r2SCAN+rVV10 run on Cl3FeRb in P63/mmc (remark: another spin order may be lower) finished: total magnetic moment = 4.0 μB per formula unit
DFT-r2SCAN run on C3La2N6 in C2/m finished: total magnetic moment = 0.00 μB per formula unit
DFT-r2SCAN run on MgPt2Zn in P4/mmm finished: total magnetic moment = 0.00 μB per formula unit
DFT-r2SCAN run on ZrNb2C3 in P-3m1 finished: total magnetic moment = 0.00 μB per formula unit
DFT-r2SCAN run on Al12Co in I4/mmm finished: total magnetic moment = 0.00 μB per formula unit
DFT-r2SCAN run on CoN6W3 in Cm finished: total magnetic moment = 0.00 μB per formula unit
r2SCAN+rVV10 run on BaCaTe4 in P4/nbm finished: total magnetic moment = 0.00 μB per formula unit
DFT-r2SCAN run on CsPSr in P4/nmm finished: total magnetic moment = 0.00 μB per formula unit
DFT-PBEsol run on MgMoF6 in R-3 finished: total magnetic moment = 2.0 μB per formula unit
r2SCAN+rVV10 run on Be5SSe4 in R3m finished: total magnetic moment = 0.00 μB per formula unit
DFT-r2SCAN run on Mg2Zr2C in P-3m1 finished: total magnetic moment = 0.00 μB per formula unit
DFT-HSE06 run on LuNaO8Se2 in C2/m finished: total magnetic moment = 0.00 μB per formula unit
r2SCAN+rVV10 run on LaLiS4Si in Ama2 finished: total magnetic moment = 0.00 μB per formula unit
DFT-r2SCAN run on BeAl2O4 in I-42d finished: total magnetic moment = 0.00 μB per formula unit
PBEsol0 run on RbNiAsF6 in P3 finished: total magnetic moment = 2.00 μB per formula unit
DFT-r2SCAN run on potassium aluminum molybdate in P-3m1 finished: total magnetic moment = 0.00 μB per formula unit
DFT-r2SCAN run on IrSiY2 in Amm2 finished: total magnetic moment = 0.00 μB per formula unit
DFT-r2SCAN run on Al12Mg16V in R3m finished: total magnetic moment = 0.00 μB per formula unit
DFT-HSE06 run on CaBe2Te3 in Imm2 finished: total magnetic moment = 0.00 μB per formula unit
r2SCAN+U run on Li3Ni4O8Sb in C2/m finished: total magnetic moment = 4.0 μB per formula unit
DFT-r2SCAN run on tellurium trioxide in Fd-3m finished: total magnetic moment = 0.00 μB per formula unit
DFT-PBE run on CuF7Sb in Imma finished: total magnetic moment = 0.00 μB per formula unit
HISS run on S4SnV in P2/m (remark: another spin order may be lower) finished: total magnetic moment = 1.00 μB per formula unit
r2SCAN+rVV10 run on Ti2O3F2·4H2O in C2/m finished: total magnetic moment = 0.00 μB per formula unit